Calculated properties

mBEEF run on P2-type NaCoO2 finished: unit cell volume (8 atoms) = 74.50 Å³, volume per atom = 9.312 Å³
PBE+U run on monoclinic MnVO3 (P21/c, monoclinic) finished: unit-cell volume = 209.4 Å³, number of formula units Z = 4
EAM (force field) run on tetragonal CoAu7 (I4/mmm, tetragonal) (remark: doubtful) finished: volume of the unit cell = 260.0 Å³, number of formula units Z = 2
PBEsol run on orthorhombic TlIn4I5 (Immm, orthorhombic) finished: unit-cell volume = 793.2 Å³, number of formula units Z = 2
r2SCAN run on tetragonal Al2GaN3 (I4/mmm, tetragonal) finished: volume of the conventional unit cell (Z = 2) = 103.7 Å³
r2SCANh run on monoclinic Li3MgGeP3 (Cc, monoclinic) finished: cell volume V (Z = 4) = 583.7 Å³
PBEsol+D3(BJ)+SOC run on orthorhombic Cs2Li4AsSb (Pmm2, orthorhombic) finished: cell volume V = 210.4 Å³, number of formula units Z = 1
r2SCAN run on perovskite EuMnO3 finished: conventional cell volume = 224.8 Å³, number of atoms in the cell = 20
r2SCAN+D3(BJ) run on tetragonal LaIrAl3 (I4mm, tetragonal) finished: unit-cell volume (10 atoms) = 198.5 Å³
r2SCAN+rVV10 run on cubic spinel CdIn2O4 finished: unit cell volume (56 atoms) = 771.7 Å³
MS-B86bl run on CrFe2Si3 (Cmmm) finished: cell volume V = 163.5 Å³, number of formula units Z = 2
rev-vdW-DF2 run on CrS2 (P-3m1) finished: unit cell volume (Z = 1) = 50.24 Å³
LDA run on YAu2Si2 (I4/mmm) finished: cell volume V (Z = 2) = 175.8 Å³
r2SCAN run on PbLa2O2 (I4/mmm) finished: conventional cell volume = 243.1 Å³, number of atoms in the cell = 10
PBEsol run on monoclinic Au2Sc2SeS3 (Cm, monoclinic) finished: unit cell volume = 377.7 Å³, number of formula units Z = 2
PBEsol run on Ta2NbN3 (R32) finished: unit cell volume (hexagonal axes, Z = 3) = 191.7 Å³